{"compound": "zinc-blende MgSe", "space_group": "F4̄3m", "system": "Co replacing Mg (Co_Mg), at the allowed chemical potentials that minimize its formation energy", "method": "r2SCAN+rVV10 with HSE06 band edges", "remark": "further charges may be stable", "formation energy with Fermi level in mid gap [eV]": 0.34}
{"compound": "Ge₄₁Sb₂₇Te₇S₂₅ glass", "method": "r2SCAN with HSE06's shift", "remark": "a learned potential made the glass", "refractive index at 1550 nm": 4.522}
{"compound": "Bi₃Br₂Ca₆I", "space_group": "C2/m", "method": "PBEsol", "lowest optical phonon at the zone centre (negative if imaginary) [cm⁻¹]": 20.73}
{"compound": "Ca2Ge", "space_group": "Pnma", "system": "interstitial Li", "method": "HSE06", "transition level above valence band (+1/0) [eV]": 0.74, "transition level below conduction band (+1/0) [eV]": 0.00}
{"compound": "Be₂Si₃Ti₃", "space_group": "Cmcm", "method": "PBEsol+DMFT at 600 K with a fixed double counting, paramagnetic", "paramagnet's gap by DMFT [eV]": 0.0, "mass enhancement by DMFT": 1.15, "electronic heat capacity coefficient γ by DMFT, per formula unit [mJ/(mol K²)]": 6.7, "largest instantaneous local moment along one axis by DMFT [μB]": 1.66, "paramagnet's largest lasting local moment along one axis by DMFT [μB]": 0.09}
{"compound": "ZrTa5Ru6", "space_group": "P2/m", "method": "r2SCAN", "reflectance (450 nm) [%]": 55, "reflectance (550 nm) [%]": 52, "reflectance (633 nm) [%]": 54, "reflectance (650 nm) [%]": 54}
{"compound": "MnNiRhZn", "space_group": "F-43m", "method": "r2SCAN", "states at the Fermi level per eV per atom of its element (Mn 3d)": 0.38, "states at the Fermi level per eV per atom of its element (Ni 3d)": 0.27, "states at the Fermi level per eV per atom of its element (Rh 4d)": 0.37, "states at the Fermi level per eV per atom of its element (Zn 3d)": 0.011}
{"compound": "PbSnTeSe", "space_group": "P21/m", "system": "+3.6% shear strain between [100] and [010]", "method": "HISS+SOC", "computed band gap [eV]": 0.61}